{"compound": "LaCO", "space_group": "C2/m", "method": "r²SCAN+rVV10", "density [g/cm³]": 5.41, "energy above competing phases [meV/atom]": 49, "cohesive energy [eV/atom]": 7.08}
{"compound": "ordered MgZr0.5Hf0.5N2", "space_group": "P2/m", "method": "PBEsol", "volume [Å³/atom]": 11.2}
{"compound": "CaIn", "space_group": "Cmmm", "method": "r²SCAN", "electrons per atom (filled shells, In 5s)": 1.5, "band centre from the Fermi level (filled shells, In 5s) [eV]": -5.31, "electrons per atom (filled shells, In 5p)": 2.8, "band centre from the Fermi level (filled shells, In 5p) [eV]": -1.66}
{"compound": "KNO2", "space_group": "P21/c", "method": "r²SCAN", "field gradient Vzz (K) [×10²¹ V/m²]": -0.77, "field gradient's asymmetry (K)": 0.97, "quadrupole coupling size (K) [MHz]": 1.13, "highest NQR line (K) [MHz]": 0.646, "field gradient Vzz (N) [×10²¹ V/m²]": -12.0, "field gradient's asymmetry (N)": 0.34}
{"compound": "Ag4MnGe2S7", "space_group": "Cc", "system": "(11-1) surface, ending in S over Ag, from the bulk band edges", "method": "r²SCAN", "surface electron affinity [eV]": 4.45}
{"compound": "CsKGeF6", "space_group": "P312", "method": "r²SCAN", "electron mass (in the ab plane) [m_e]": 0.62, "electron mass (along c) [m_e]": 0.61}
{"compound": "Cs2RbMgF6", "space_group": "Fm-3m", "method": "HSE06", "sizes of the largest moments within atomic spheres (F) [μB]": 0.17}
{"compound": "PdNiAuIn", "space_group": "Pmmm", "system": "-3% biaxial strain in the (001) plane, other dimensions held", "method": "PBEsol", "density of states within about 0.2 eV of the Fermi level [states/eV per atom]": 0.261, "energy relative to the unstrained cell [meV/atom]": 35.51, "mean in-plane stress, positive in tension [GPa]": -13.52}
{"compound": "RbGa3", "space_group": "I-4m2", "method": "r²SCAN", "mean Bader basin volume (Rb) [Å³]": 26.9, "mean Bader basin volume (Ga) [Å³]": 24.0}
{"compound": "ZnFeCrO4 spinel", "space_group": "Imma", "system": "absolute temperature 300 K", "method": "r²SCAN+U", "lattice thermal conductivity (a) [W/(m K)]": 26, "lattice thermal conductivity (b) [W/(m K)]": 28, "lattice thermal conductivity (c) [W/(m K)]": 26}
{"compound": "La2Pd6Ga", "space_group": "R-3m", "method": "r²SCAN", "remark": "metallic, and in good metals electrons carry most of the heat", "bulk over shear modulus": 3.33, "longitudinal sound speed [km/s]": 4.15, "transverse sound speed [km/s]": 1.92, "mean sound speed [km/s]": 2.17, "Debye temperature [K]": 241, "minimum lattice thermal conductivity [W/(m K)]": 0.62}
{"compound": "ordered Mg0.5Zn0.5LaIn", "space_group": "Immm", "method": "PBEsol", "density of states within about 0.2 eV of the Fermi level [states/eV per atom]": 1.020, "shear modulus (Hill average) [GPa]": 23.69, "Young's modulus (Hill average) [GPa]": 61.44, "Poisson's ratio (Hill average)": 0.296, "longitudinal speed of sound in a polycrystal [km/s]": 3.623, "transverse speed of sound in a polycrystal [km/s]": 1.948}
{"compound": "Ba3SrRu2O9", "space_group": "P-3m1", "system": "Ir dopant on a Ru site, 1 in every 6 substituted", "method": "HSE06", "remark": "doubtful", "net spin moment of the cell [μB]": 13, "largest spin moment on one atom [μB]": 2.094}
{"compound": "MgWRu2", "space_group": "Fm-3m", "method": "r²SCAN", "states at the Fermi level per eV per atom of its element (W 5d)": 0.14, "states at the Fermi level per eV per atom of its element (Ru 4d)": 0.080}
{"compound": "Heusler NbCo2Al", "experiment": "saturation moment per atom 0.338 μB (at 4.2 or 5 K)", "method": "PBEsol", "net moment [μB/atom]": 0.50}
{"compound": "Bi2NiO6", "space_group": "Pnnm", "method": "r²SCAN+U", "energy above hull [meV/atom]": 45, "density [g/cm³]": 8.02, "formation energy with spin-orbit coupling [eV/atom]": -0.927}
{"compound": "Hf2V3W", "space_group": "R-3m", "method": "r²SCAN", "resistivity times mean free path along worst axis [×10⁻¹⁶ Ω m²]": 10.8, "spin polarisation of current [%]": 6}
{"compound": "rhombohedral AgScO2(01-12) grown on SiO2(110) (I-42d)", "method": "r²SCAN+rVV10", "shortest distance across [Å]": 1.66}
{"compound": "K4Ti9Sb6Te6", "space_group": "R-3m", "method": "r²SCAN+rVV10", "density [g/cm³]": 5.13, "energy above competing phases [meV/atom]": 80, "cohesive energy [eV/atom]": 3.95, "states at Fermi level [per eV per atom]": 0.29}
{"compound": "Rb2NaIrH6", "space_group": "Fm-3m", "method": "r²SCAN", "energy above hull [meV/atom]": 26, "cohesive energy [eV/atom]": 2.80, "density [g/cm³]": 4.56, "formation energy with spin-orbit coupling [eV/atom]": -0.425}
{"compound": "OsSn(100) slab", "space_group": "P2_13", "method": "r²SCAN", "remark": "may be polar", "surface energy [J/m2]": 1.05}
{"compound": "AgInGeS3", "space_group": "Cmcm", "method": "r²SCAN", "field gradient Vzz (Ag) [×10²¹ V/m²]": -17.5, "field gradient's asymmetry (Ag)": 0.06, "field gradient Vzz (In) [×10²¹ V/m²]": 12.1, "field gradient's asymmetry (In)": 0.03, "quadrupole coupling size (In) [MHz]": 226, "highest NQR line (In) [MHz]": 37.7}
{"compound": "Sc2MoPt9", "space_group": "P4/mmm", "method": "r²SCAN", "largest spin moment within a sphere [μB]": 0.74}
{"compound": "SrEr2O4", "space_group": "Pnma", "method": "r²SCAN", "rms displacement at 298 K (O, a) [Å]": 0.083, "rms displacement at 298 K (O, b) [Å]": 0.072, "rms displacement at 298 K (O, c) [Å]": 0.078}